| formula | space group | case | theory | calculated band-gap energy [eV] |
|---|---|---|---|---|
| tetragonal Ba4PBiO | I4mm | shear strain of +0.75% between the [100] and [001] directions | HSEsol | 1.03 |
| trigonal CrMo3C2N2 | P3m1 | - | DFT-HSE06 | 0.00 |